Simulation summary

Calculations on Sc2InN in R-3m with DFT (PBEsol) yield a unit-cell volume (hexagonal axes, Z = 3) of 200.4 Å³.